Task: estimate the r2SCAN+rVV10 result for As2 Ba3 N1 Sr1 (Immm, #71).
Answer: electron occupation of the 2p subshell per nitrogen atom 4.5 and centre of gravity of the occupied N 2p states with respect to the Fermi energy -1.44 eV

Task: estimate the r²SCAN result for Ag4 Au1 Zn5 (P4/mmm, #123).
Answer: electron occupation of the 4d subshell per silver atom 9.9, centre of gravity of the occupied Ag 4d states with respect to the Fermi energy -5.42 eV, electron occupation of the 5d subshell per gold atom 9.8, centre of gravity of the occupied Au 5d states with respect to the Fermi energy -5.18 eV, electron occupation of the 3d subshell per zinc atom 10 and centre of gravity of the occupied Zn 3d states with respect to the Fermi energy -7.87 eV

Task: estimate the r2SCAN+U result for Mo2O4(PO4) (P212121).
Answer: electron occupation of the 4d subshell per molybdenum atom 3.4, centre of gravity of the occupied Mo 4d states with respect to the Fermi energy -5.66 eV, electron occupation of the 3p subshell per phosphorus atom 1.0, centre of gravity of the occupied P 3p states with respect to the Fermi energy -6.60 eV, electron occupation of the 2p subshell per oxygen atom 4.8 and centre of gravity of the occupied O 2p states with respect to the Fermi energy -4.35 eV

Q: What does r²SCAN give for ordered Cu3In0.5Al0.5 (Pmm2, #25)?
A: The electron occupation of the 3d subshell per copper atom is 9.8, the centre of gravity of the occupied Cu 3d states with respect to the Fermi energy is -3.36 eV, the electron occupation of the 5s subshell per indium atom is 1.3, the centre of gravity of the occupied In 5s states with respect to the Fermi energy is -6.64 eV, the electron occupation of the 5p subshell per indium atom is 2.8 and the centre of gravity of the occupied In 5p states with respect to the Fermi energy is -3.86 eV.

Q: What does r²SCAN give for Bi2 Ir1 Mg1 O6 (P2_1/c, #14)?
A: The electron occupation of the 2p subshell per oxygen atom is 5.0 and the centre of gravity of the occupied O 2p states with respect to the Fermi energy is -4.26 eV.

Task: estimate the r2SCAN+rVV10 result for Ag2Al2TeSe3 (C2).
Answer: electron occupation of the 4d subshell per silver atom 9.9, VBM-referenced center of mass of the occupied Ag 4d partial DOS -3.17 eV, electron occupation of the 3p subshell per aluminum atom 1.7, electron occupation of the 5s subshell per tellurium atom 1.7, VBM-referenced center of mass of the occupied Te 5s partial DOS -11.02 eV and electron occupation of the 5p subshell per tellurium atom 4.6

Q: What does r²SCAN give for Au1 Mo4 V5 (P4/mmm, #123)?
A: The electron occupation of the 3d subshell per vanadium atom is 3.9, the centre of gravity of the occupied V 3d states with respect to the Fermi energy is -1.71 eV, the electron occupation of the 4d subshell per molybdenum atom is 5.4, the centre of gravity of the occupied Mo 4d states with respect to the Fermi energy is -2.24 eV, the electron occupation of the 5d subshell per gold atom is 9.5 and the centre of gravity of the occupied Au 5d states with respect to the Fermi energy is -5.43 eV.

Q: What does r²SCAN give for In1 Pt2 Sn1 (P-6m2, #187)?
A: The electron occupation of the 5d subshell per platinum atom is 9.0, the centre of gravity of the occupied Pt 5d states with respect to the Fermi energy is -3.53 eV, the electron occupation of the 5s subshell per indium atom is 1.2, the centre of gravity of the occupied In 5s states with respect to the Fermi energy is -5.79 eV, the electron occupation of the 5p subshell per indium atom is 1.9 and the centre of gravity of the occupied In 5p states with respect to the Fermi energy is -3.69 eV.

Task: estimate the r2SCAN+rVV10 result for C14H12Cl2CuN4S2 (P2_1, #4).
Answer: electron occupation of the 1s subshell per hydrogen atom 0.6, VBM-referenced center of mass of the occupied H 1s partial DOS -6.55 eV, electron occupation of the 3p subshell per sulfur atom 3.8, VBM-referenced center of mass of the occupied S 3p partial DOS -3.77 eV, electron occupation of the 3p subshell per chlorine atom 5.6 and VBM-referenced center of mass of the occupied Cl 3p partial DOS -2.15 eV

Task: estimate the r2SCAN+rVV10 result for O2 Sb1 Tl1 (C2/c, #15).
Answer: electron occupation of the 5p subshell per antimony atom 1.6, VBM-referenced center of mass of the occupied Sb 5p partial DOS -4.00 eV, electron occupation of the 2p subshell per oxygen atom 5.0 and VBM-referenced center of mass of the occupied O 2p partial DOS -3.65 eV

Q: What does r2SCAN+rVV10 give for C14H13IN2O3 (P-1, #2)?
A: The electron occupation of the 2p subshell per nitrogen atom is 2.7, the VBM-referenced center of mass of the occupied N 2p partial DOS is -5.47 eV, the electron occupation of the 5p subshell per iodine atom is 4.9 and the VBM-referenced center of mass of the occupied I 5p partial DOS is -1.91 eV.

Task: estimate the r²SCAN result for B2 C1 Ce1 Ir2 (I4/mmm, #139).
Answer: electron occupation of the 2p subshell per boron atom 2.4, centre of gravity of the occupied B 2p states with respect to the Fermi energy -5.04 eV, electron occupation of the 2p subshell per carbon atom 3.2 and centre of gravity of the occupied C 2p states with respect to the Fermi energy -3.96 eV

Q: What does r²SCAN give for TiCu9 (C2/m)?
A: The electron occupation of the 3d subshell per titanium atom is 3.1, the centre of gravity of the occupied Ti 3d states with respect to the Fermi energy is -2.29 eV, the electron occupation of the 3d subshell per copper atom is 9.8 and the centre of gravity of the occupied Cu 3d states with respect to the Fermi energy is -3.18 eV.

Q: What does r²SCAN give for EuAsO2I (P21/m)?
A: The electron occupation of the 4p subshell per arsenic atom is 1.7, the VBM-referenced center of mass of the occupied As 4p partial DOS is -6.79 eV, the electron occupation of the 2p subshell per oxygen atom is 4.6, the VBM-referenced center of mass of the occupied O 2p partial DOS is -6.11 eV, the electron occupation of the 5p subshell per iodine atom is 5.3 and the VBM-referenced center of mass of the occupied I 5p partial DOS is -3.88 eV.

Task: estimate the r²SCAN result for Al7 Cu5 Sr1 (Imm2, #44).
Answer: electron occupation of the 3d subshell per copper atom 9.7, centre of gravity of the occupied Cu 3d states with respect to the Fermi energy -3.78 eV, electron occupation of the 3p subshell per aluminum atom 2.5 and centre of gravity of the occupied Al 3p states with respect to the Fermi energy -3.79 eV

Task: estimate the r2SCAN+U result for As1 Mn1 O6 Sr2 (I4/m, #87).
Answer: electron occupation of the 2p subshell per oxygen atom 5.1 and VBM-referenced center of mass of the occupied O 2p partial DOS -2.94 eV